Calculated properties

## chalcopyrite AgGaTe2, point defect Ag_Ga, optimal growth conditions for forming the defect
r²SCAN+rVV10 with HSE06 band edges results
formation energy at the VBM for charge state 0: 1.38 eV
formation energy at the VBM for charge state -1: 1.46 eV
formation energy at the VBM for charge state -2: 1.84 eV

## Y3CuSiS7 (P63), point defect Si_Cu, optimal growth conditions for forming the defect
r²SCAN with HSE06 band edges results
remark: further charges may be stable
formation energy at the VBM for charge state +3: -2.43 eV
formation energy at the VBM for charge state +2: -1.49 eV
formation energy at the VBM for charge state +1: 0.11 eV
formation energy at the VBM for charge state -1: 5.27 eV

## InSbO4 (P21/c), interstitial H, in the growth that favours it most
r²SCAN with HSE06 band edges results
formation energy at the VBM for charge state +1: -2.14 eV
formation energy at the VBM for charge state 0: 0.57 eV

## Ba2InGaO5 (Imma), point defect F_O, Wyckoff site 8g, x = 0.25, y = 0.01, z = 0.25, growth conditions minimizing the defect's E_form
r²SCAN with HSE06 band edges results
remark: further charges may be stable
formation energy at the VBM for charge state +1: -1.54 eV
formation energy at the VBM for charge state 0: 1.36 eV

## Hf2(CN2)N2 (P-3m1), point defect Sc_Hf, host decomposition products as atomic reservoirs
r²SCAN with HSE06 band edges results
formation energy at the VBM for charge state -1: 2.49 eV

## chalcopyrite CdSiAs2, point defect Al_Si, optimal growth conditions for forming the defect
r²SCAN with HSE06 band edges results
formation energy at the VBM for charge state 0: 0.75 eV
formation energy at the VBM for charge state -1: 0.77 eV

## BiBO3 (P21/c), Be on B's site, in the growth that favours it most
r²SCAN with HSE06 band edges results
remark: further charges may be stable
formation energy at the VBM for charge state +1: 2.79 eV
formation energy at the VBM for charge state 0: 1.99 eV
formation energy at the VBM for charge state -1: 2.38 eV

## anorthite (CaAl2Si2O8) (P-1), O vacancy, site 2i at 0.01 0.07 0.33, in the growth that favours it most
r²SCAN with HSE06 band edges results
remark: further charges may be stable
formation energy at the VBM for charge state +2: -4.53 eV
formation energy at the VBM for charge state +1: -1.12 eV
formation energy at the VBM for charge state 0: 1.19 eV